{"formula": "La3Rh2Ga3", "sg": "P-62m", "xc": "DFT-r2SCAN", "cell volume V (Z = 1) [Å³]": 198.3}
{"formula": "Ca2YO3", "sg": "C2/m", "xc": "DFT-PBEsol", "cell volume V (12 atoms) [Å³]": 161.4}
{"formula": "MgHfZn3", "sg": "Cmcm", "xc": "DFT-r2SCAN", "cell volume V [Å³]": 338.8, "number of atoms in the cell": 20}
{"formula": "Li2TaNbO6", "sg": "R3", "xc": "DFT-r2SCAN", "cell volume V (hexagonal axes) [Å³]": 320.0, "number of formula units Z": 3}
{"formula": "hcp Ru", "sg": "P63/mmc", "xc": "DFT (LDA)", "cell volume V [Å³]": 26.01, "number of atoms in the cell": 2}
{"formula": "Y3Cu3As4", "sg": "R-3m", "xc": "r2SCAN+rVV10", "cell volume V (hexagonal axes) [Å³]": 579.9, "number of formula units Z": 3}
{"formula": "PbInI5", "sg": "P4/n", "xc": "r2SCAN+rVV10", "cell volume V (Z = 2) [Å³]": 606.5}
{"formula": "monoclinic Cu2GeS3", "sg": "Cc", "xc": "PET-OMat-S (machine-learned potential)", "cell volume V (24 atoms) [Å³]": 450.6}
{"formula": "TiSnO4", "sg": "I-4m2", "xc": "rigid-ion Morse (force field)", "cell volume V [Å³]": 147.8, "number of formula units Z": 2}
{"formula": "Fe5Ir4", "sg": "I4/mmm", "xc": "DFT-HSE06", "remark": "not the ground state", "cell volume V (18 atoms) [Å³]": 243.4}
{"formula": "Sc5YN6", "sg": "P2/m", "xc": "PET-OMAD-S (machine-learned potential)", "cell volume V [Å³]": 140.1, "number of formula units Z": 1}
{"formula": "TlSr2ScV2O10", "sg": "P-1", "xc": "B3LYP", "cell volume V [Å³]": 239.0, "number of atoms in the cell": 16}
{"formula": "Ni3Te2", "sg": "C2/m", "xc": "r2SCAN+rVV10", "cell volume V [Å³]": 180.0, "number of formula units Z": 2}
{"formula": "PbSi3C2Ge2", "sg": "P-4m2", "xc": "DFT-r2SCAN", "cell volume V (8 atoms) [Å³]": 134.2}
{"formula": "Tl5Te2Br", "sg": "I4/mcm", "xc": "DFT-r2SCAN", "cell volume V (Z = 4) [Å³]": 1096, "volume per atom [Å³]": 34.24}
{"formula": "CuZn2GaS4", "sg": "I-4", "xc": "DFT-HSE06", "cell volume V [Å³]": 310.9, "number of atoms in the cell": 16, "volume per atom [Å³]": 19.43}
{"formula": "Cu2AlN2I", "sg": "I-4m2", "xc": "SevenNet-l3i5 (machine-learned potential)", "cell volume V [Å³]": 165.2, "number of formula units Z": 2}
{"formula": "Hf2S2SeTe", "sg": "Pm", "xc": "r2SCAN+rVV10", "cell volume V [Å³]": 152.3, "number of formula units Z": 1}
{"formula": "Sr2N", "sg": "R-3m", "xc": "DFT-r2SCAN", "cell volume V (hexagonal axes) [Å³]": 268.1, "number of formula units Z": 3}
{"formula": "Ba4ZrTiSn2O12", "sg": "I4/mmm", "xc": "DFT-PBEsol", "cell volume V [Å³]": 550.9, "number of atoms in the cell": 40}
{"formula": "BaY6Si3B6O24F2", "sg": "P3m1", "xc": "DFT-r2SCAN", "cell volume V (42 atoms) [Å³]": 459.9}
{"formula": "ScSb", "sg": "Pm-3m", "xc": "r2SCAN+rVV10", "cell volume V (Z = 1) [Å³]": 46.86, "volume per atom [Å³]": 23.43}
{"formula": "PbSi4Ge5", "sg": "I-4m2", "xc": "GFN1-xTB (tight binding)", "cell volume V [Å³]": 494.5, "number of formula units Z": 2}
{"formula": "TiCoCuSn", "sg": "F-43m", "xc": "DFT-PBEsol", "cell volume V [Å³]": 223.5, "number of atoms in the cell": 16}
{"formula": "FeGa13", "sg": "C2/m", "xc": "DFT-PBEsol", "cell volume V (28 atoms) [Å³]": 475.2}
{"formula": "V", "sg": "Im-3m", "xc": "DFT-r2SCAN", "cell volume V [Å³]": 26.50, "number of atoms in the cell": 2}
{"formula": "PbSnZnSe3", "sg": "P2_1/m", "xc": "DFT-r2SCAN", "cell volume V (12 atoms) [Å³]": 349.0}
{"formula": "In6PAs5", "sg": "P-4m2", "xc": "DFT-PBEsol", "cell volume V [Å³]": 332.7, "number of atoms in the cell": 12}
{"formula": "Ho5Ga3", "sg": "P4/ncc", "xc": "DFT-r2SCAN", "cell volume V [Å³]": 799.4, "number of formula units Z": 4, "volume per atom [Å³]": 24.98}
{"formula": "zinc-blende BeS", "sg": "F-43m", "xc": "optB88-vdW", "cell volume V (8 atoms) [Å³]": 115.6, "volume per atom [Å³]": 14.45}
{"formula": "Ga5P2As2Sb", "sg": "R3m", "xc": "PET-MAD-S 1.6 (machine-learned potential)", "cell volume V (hexagonal axes) [Å³]": 686.5, "number of formula units Z": 3}
{"formula": "YMnO3", "sg": "P63cm", "xc": "SCAN", "cell volume V (Z = 6) [Å³]": 368.4, "volume per atom [Å³]": 12.28}